Computed values

* α-aluminum trifluoride [R-3c, #167]: DFT (LDA) unit-cell volume (hexagonal axes, 24 atoms) 245.4 Å³
* Ga2AlAs3 (gallium aluminum arsenide) [P3m1, #156]: PET-MAD-S 1.6 (machine-learned potential) unit-cell volume 137.1 Å³, number of formula units Z 1
* CrWCl6 (chromium tungsten chloride) [P-62m, #189]: r2SCAN+U+rVV10 unit-cell volume (16 atoms) 389.9 Å³
* Ge2SSe [Amm2, #38]: rVV10 unit-cell volume 183.5 Å³, number of atoms in the cell 8
* Y6CrGe (yttrium chromium germanide) [Pm, #6]: DFT-r2SCAN unit-cell volume 227.7 Å³, number of formula units Z 1
* Ag8In3 [C2/m]: DFT-r2SCAN unit-cell volume 407.1 Å³, number of atoms in the cell 22, volume per atom 18.50 Å³
* Ruddlesden-Popper Ba2SnO4 [I4/mmm]: DFT (LDA) unit-cell volume 224.2 Å³, number of atoms in the cell 14
* hexagonal CdH2O2: PBE+D3(BJ) unit-cell volume 50.31 Å³, number of atoms in the cell 5
* Ti3Si2O [C2/m, #12]: DFT-HSE06 unit-cell volume 327.7 Å³, number of atoms in the cell 24
* Li2AlB4 (lithium aluminum boride) [R-3m, #166]: DFT-r2SCAN unit-cell volume (hexagonal axes) 218.0 Å³, number of formula units Z 3, volume per atom 10.38 Å³
* 1T-SnSe2 [P-3m1]: vdW-DF-C09 unit-cell volume 76.32 Å³, number of formula units Z 1
* rubidium tribromide [P-1, #2]: DFT (LDA) unit-cell volume (Z = 2) 292.7 Å³
* BiSbS2F2 [Pmn21]: DFT (LDA) unit-cell volume (12 atoms) 211.6 Å³
* Zr12InAl3 [P4/mmm]: DFT-r2SCAN unit-cell volume 340.6 Å³, number of formula units Z 1
* Cu6AsPS4Se4 [Amm2, #38]: DFT-PBEsol unit-cell volume (32 atoms) 601.3 Å³
* Pb2FeTaO6 [Pmm2]: SCAN+rVV10 (remark: not the ground state) unit-cell volume 130.0 Å³, number of atoms in the cell 10, volume per atom 13.00 Å³